First-principles data

- NbNi2Si (space group #139): r2SCAN (remark: the magnetic order is undecided) total magnetic moment 0.99 μB per formula unit
- Cl3Li4NbSe2 (space group #160): vdW-DF-cx total magnetic moment 0.00 μB per formula unit
- Ga3Mo4Se10S (space group P3): r²SCAN+rVV10 total magnetic moment 0.00 μB per formula unit
- O2Y2Zn (space group #139): r2SCAN total magnetic moment 0.00 μB per formula unit
- CuGaO4Zn2 (space group #31): r2SCAN total magnetic moment 0.00 μB per formula unit
- AcRhSi3 (space group #12): r2SCAN total magnetic moment 0.00 μB per formula unit
- O6Pb2RuSr (space group #148): PBEsol (remark: another spin order may be lower) total magnetic moment 1.49 μB per formula unit
- Fe13Ga3 (space group #38): r2SCAN total magnetic moment 33.80 μB per formula unit
- As6BaNi2Pt2 (space group #15): PBE total magnetic moment 0.00 μB per formula unit
- B9Cr2P13 (space group #160): HSE06 total magnetic moment 0.00 μB per formula unit
- B2CNi2Pr (space group #139): r2SCAN (remark: other calculations of this phase find no net moment) total magnetic moment 2.43 μB per formula unit
- PdAs2S4 (space group Pca21): r²SCAN+rVV10 total magnetic moment 0.00 μB per formula unit
- BN (space group P63/mmc): r2SCAN total magnetic moment 0.00 μB per formula unit
- CsIrO8P2 (space group #148): r2SCAN total magnetic moment 2.00 μB per formula unit
- BaHgBi (space group P63/mmc): r2SCAN total magnetic moment 0.00 μB per formula unit
- hexagonal O3Sm2 (space group #164): r2SCAN (remark: 4f moments left out) total magnetic moment 0.00 μB per formula unit
- Ba4FeO12SrW2 (space group #12): r²SCAN+U total magnetic moment 0.00 μB per formula unit
- In3Pt5 (space group #65): r2SCAN total magnetic moment 0.00 μB per formula unit
- Br5Cs2MoO (space group #107): HSE06 (remark: another spin order may be lower) total magnetic moment 1.00 μB per formula unit
- Ba3CsGe24 (space group #225): r2SCAN total magnetic moment 0.00 μB per formula unit
- AgO2Rb (space group #63): PBE total magnetic moment 0.00 μB per formula unit
- TaZn (space group Pm-3m): r2SCAN total magnetic moment 0.00 μB per formula unit
- Ag2Ca2O10V3 (space group #139): PBE+U (remark: another spin order may be lower) total magnetic moment 0.95 μB per formula unit
- GdCuOSe (space group P4/nmm): HSEsol (remark: other calculations of this phase find no net moment) total magnetic moment 7.0 μB per formula unit
- O4SeZn (space group #63): r2SCAN total magnetic moment 0.00 μB per formula unit
- AlB2-type CrB2 (space group P6/mmm): WC (remark: other calculations of this phase find no net moment) total magnetic moment 1.12 μB per formula unit
- Bi7CaO24Ti6 (space group #1): r2SCAN total magnetic moment 1.00 μB per formula unit
- wurtzite BrLi: r2SCAN total magnetic moment 0.00 μB per formula unit
- C2TcU2 (space group #139): r2SCAN total magnetic moment 0.00 μB per formula unit
- Mn2OSe (space group P-4m2): HSE06 total magnetic moment 0.00 μB per formula unit
- Mn2Co4Ga (space group Amm2): r2SCAN total magnetic moment 12.14 μB per formula unit
- NbSe2V2 (space group #147): r²SCAN+rVV10 total magnetic moment 0.00 μB per formula unit